DFT-r2SCAN predicts that InP3O9 [Cc] has a hole effective mass at 2° from the a axis of 4.9 m0, a hole eff. mass (2° from ab-plane normal) of 17 m0 and a hole effective mass along b of 18 m0. r2SCAN+rVV10 gives BiO(NO3) [Pcca] a m*$_h$,a of 3.7 m0, a hole effective mass along b of 5.4 m0 and a c-axis hole effective mass of 20 m0. DFT-r2SCAN gives orthorhombic calcium tetraborate (CaB$_4$O$_7$) [#31] a c-axis hole effective mass of 2.2 m0, a hole effective mass along b of 7.4 m0 and a m*$_h$,a of 8.0 m0. r2SCAN+rVV10 gives triclinic C$_{13}$H$_9$CdN$_5$S$_5$ [#2] a hole effective mass at 11° from the a axis of 16 m0, an effective mass of holes at 10° to the ac-plane normal of 18 m0 and a hole eff. mass (8° from ab-plane normal) of 41 m0. r2SCAN+rVV10 predicts that orthorhombic C$_{14}$H$_{12}$Br$_2$S$_3$ [#18] has a c-axis hole effective mass of 2.6 m0, a hole effective mass along b of 36 m0 and a m*$_h$,a of 48 m0. r2SCAN+rVV10 predicts that trigonal Ba$_2$SnTe$_3$ [#164] has a hole eff. mass (ab plane) of 2.1 m0 and a c-axis hole effective mass of 5.2 m0. r2SCAN+rVV10 predicts that KNa2Ag2Br5 [C2/m] has a hole eff. mass (11° from ab-plane normal) of 1.2 m0, a hole effective mass along b of 1.6 m0 and a hole effective mass at 11° from the a axis of 5.9 m0. r2SCAN+rVV10 gives hexagonal Na$_3$Sr$_3$GaAs$_4$ [#186] a hole eff. mass (ab plane) of 1.2 m0 and a c-axis hole effective mass of 0.24 m0. DFT-r2SCAN predicts that NaIr(SO4)2 [C2/m] has a hole effective mass along b of 1.2 m0 and a valence-band hole effective mass at an angle of 2° to c of 50 m0. r2SCAN+rVV10 predicts that triclinic C$_6$H$_{16}$F$_6$N$_2$OTi [#2] has a hole effective mass at 10° from the a axis of 47 m0. DFT-r2SCAN gives orthorhombic K$_3$TiF$_8$ [#63] a c-axis hole effective mass of 4.6 m0. DFT-r2SCAN predicts that orthorhombic CuZnPdO$_4$ [#74] has a c-axis hole effective mass of 2.0 m0, a hole effective mass along b of 5.7 m0 and a m*$_h$,a of 7.2 m0. DFT-r2SCAN gives Ag2CuPt2O6 [C2/m] a hole effective mass at 16° from the normal to the bc plane of 3.1 m0, a hole effective mass along b of 4.1 m0 and a valence-band hole effective mass at an angle of 16° to c of 18 m0. DFT-r2SCAN predicts that tetragonal La$_2$Cu$_2$O$_2$TeSe [#99] has a hole eff. mass (ab plane) of 0.49 m0 and a c-axis hole effective mass of 2.8 m0. r2SCAN+rVV10 predicts that tetragonal LiAg$_3$Br$_4$ [#121] has a hole eff. mass (ab plane) of 1.6 m0 and a c-axis hole effective mass of 1.6 m0. r2SCAN+rVV10 gives trigonal BiMgInCl$_6$ [#163] a hole eff. mass (ab plane) of 1.6 m0 and a c-axis hole effective mass of 0.71 m0.